First-principles data

NaRhF4 (space group #65) by r²SCAN -> unit-cell volume 158.4 Å³, number of atoms in the cell 12
MgCdS2 (space group P-4m2) by MS0 -> unit cell volume 192.6 Å³, number of atoms in the cell 8
CsNi2OF5 (space group I-4m2) by r2SCAN+U -> cell volume V (36 atoms) 518.8 Å³
Mg2SiO4 (space group #148) by HSE06 -> cell volume (hexagonal axes) 1571 Å³, number of atoms in the cell 126, volume per atom 12.47 Å³
Li3MgPd4Zn4 (space group Cm) by r²SCAN -> cell volume V (24 atoms) 336.8 Å³
Tl2ZnF4 (space group #139) by rev-vdW-DF2 -> unit-cell volume 237.9 Å³, number of atoms in the cell 14
LuCuOTe (space group P4/nmm) by HISS -> cell volume V 145.1 Å³, number of formula units Z 2
Lu2O3 (space group #167) by HSE06 -> cell volume V (hexagonal axes) 411.6 Å³, number of atoms in the cell 30
Ga4Al2N3P3 (space group #21) by r2SCAN+rVV10 -> volume of the conventional unit cell 363.3 Å³, number of formula units Z 2
CaMnN2 (space group #62) by r²SCAN -> volume of the conventional unit cell (16 atoms) 203.5 Å³
Al2CO (space group #166) by SCAN+rVV10 -> unit cell volume (hexagonal axes, 24 atoms) 235.4 Å³
ordered Sr0.5Ca2.5Zn2 (space group #123) by r²SCAN -> cell volume 288.4 Å³, number of atoms in the cell 10
K2PuCl6 (space group #12) by PBEsol -> volume of the conventional unit cell (Z = 2) 540.2 Å³
Pd8Al (space group #139) by MEAM (force field) -> cell volume V 258.0 Å³, number of formula units Z 2, volume per atom 14.33 Å³
Cu2SnP2Cl2 (space group #42) by PET-OMat-S (machine-learned potential) -> unit cell volume (28 atoms) 631.6 Å³, volume per atom 22.56 Å³
Ni2Po2F (space group #166) by r²SCAN -> cell volume (hexagonal axes, Z = 3) 278.6 Å³, volume per atom 18.57 Å³